Simulation summary

| compound | symmetry | method | result |
|---|---|---|---|
| Sr3In2P4 | #15 | r²SCAN+rVV10 | mean atoms-in-molecules (AIM) basin volume for Sr 20.1 Å^3; mean atoms-in-molecules (AIM) basin volume for In 20.7 Å^3; mean atoms-in-molecules (AIM) basin volume for P 35.1 Å^3 |
| Be(H2PO2)2 | #92 | r²SCAN+rVV10 | mean atoms-in-molecules (AIM) basin volume for Be 1.3 Å^3; mean atoms-in-molecules (AIM) basin volume for H 9.8 Å^3; mean atoms-in-molecules (AIM) basin volume for P 4.7 Å^3; mean atoms-in-molecules (AIM) basin volume for O 17.2 Å^3 |
| Mg2CuIn3 | #63 | r²SCAN | mean atoms-in-molecules (AIM) basin volume for Mg 7.1 Å^3; mean atoms-in-molecules (AIM) basin volume for Cu 22.0 Å^3; mean atoms-in-molecules (AIM) basin volume for In 30.4 Å^3 |
| C6H12N2S2 | #14 | r²SCAN+rVV10 | mean atoms-in-molecules (AIM) basin volume for C 7.9 Å^3; mean atoms-in-molecules (AIM) basin volume for H 5.8 Å^3; mean atoms-in-molecules (AIM) basin volume for N 12.2 Å^3; mean atoms-in-molecules (AIM) basin volume for S 26.4 Å^3 |
| half-Heusler TiNiPb | - | r²SCAN | mean atoms-in-molecules (AIM) basin volume for Ti 11.7 Å^3; mean atoms-in-molecules (AIM) basin volume for Ni 16.6 Å^3; mean atoms-in-molecules (AIM) basin volume for Pb 25.8 Å^3 |
| Sr(VO)2(PO4)2 | Fdd2 | r²SCAN+U | mean atoms-in-molecules (AIM) basin volume for Sr 16.2 Å^3; mean atoms-in-molecules (AIM) basin volume for V 7.3 Å^3; mean atoms-in-molecules (AIM) basin volume for P 2.7 Å^3; mean atoms-in-molecules (AIM) basin volume for O 13.6 Å^3 |
| TbFeSi | #129 | r²SCAN | mean atoms-in-molecules (AIM) basin volume for Tb 18.7 Å^3; mean atoms-in-molecules (AIM) basin volume for Fe 13.4 Å^3; mean atoms-in-molecules (AIM) basin volume for Si 22.7 Å^3 |
| Mg5Au6Zn | #71 | r²SCAN | mean atoms-in-molecules (AIM) basin volume for Mg 5.6 Å^3; mean atoms-in-molecules (AIM) basin volume for Au 27.6 Å^3; mean atoms-in-molecules (AIM) basin volume for Zn 12.3 Å^3 |
| SrAg2F11 | #140 | r²SCAN | mean atoms-in-molecules (AIM) basin volume for Ag 10.3 Å^3; mean atoms-in-molecules (AIM) basin volume for Sr 16.9 Å^3; mean atoms-in-molecules (AIM) basin volume for F 14.8 Å^3 |
| YTi4N6 | #63 | r²SCAN | mean atoms-in-molecules (AIM) basin volume for Y 11.8 Å^3; mean atoms-in-molecules (AIM) basin volume for Ti 7.5 Å^3; mean atoms-in-molecules (AIM) basin volume for N 12.3 Å^3 |
| C8H8BrNO2 | P21/c | r²SCAN+rVV10 | mean atoms-in-molecules (AIM) basin volume for C 9.1 Å^3; mean atoms-in-molecules (AIM) basin volume for H 6.2 Å^3; mean atoms-in-molecules (AIM) basin volume for O 15.9 Å^3; mean atoms-in-molecules (AIM) basin volume for N 16.1 Å^3; mean atoms-in-molecules (AIM) basin volume for Br 32.6 Å^3 |
| NiRhIr | #107 | r²SCAN | mean atoms-in-molecules (AIM) basin volume for Ni 10.0 Å^3; mean atoms-in-molecules (AIM) basin volume for Rh 13.7 Å^3; mean atoms-in-molecules (AIM) basin volume for Ir 14.9 Å^3 |
| C30H28S2 | #2 | r²SCAN+rVV10 | mean atoms-in-molecules (AIM) basin volume for C 10.6 Å^3; mean atoms-in-molecules (AIM) basin volume for H 6.6 Å^3; mean atoms-in-molecules (AIM) basin volume for S 27.1 Å^3 |
| La2Pd6GaB | #59 | r²SCAN | mean atoms-in-molecules (AIM) basin volume for La 21.2 Å^3; mean atoms-in-molecules (AIM) basin volume for Pd 19.9 Å^3; mean atoms-in-molecules (AIM) basin volume for Ga 15.7 Å^3; mean atoms-in-molecules (AIM) basin volume for B 6.6 Å^3 |
| SrYAu2Ga4 | Amm2 | r²SCAN | mean atoms-in-molecules (AIM) basin volume for Sr 17.1 Å^3; mean atoms-in-molecules (AIM) basin volume for Y 16.3 Å^3; mean atoms-in-molecules (AIM) basin volume for Au 25.9 Å^3; mean atoms-in-molecules (AIM) basin volume for Ga 18.8 Å^3 |
| La3Mg3Pd2In | #189 | r²SCAN | mean atoms-in-molecules (AIM) basin volume for La 25.4 Å^3; mean atoms-in-molecules (AIM) basin volume for Mg 9.6 Å^3; mean atoms-in-molecules (AIM) basin volume for Pd 36.9 Å^3; mean atoms-in-molecules (AIM) basin volume for In 48.3 Å^3 |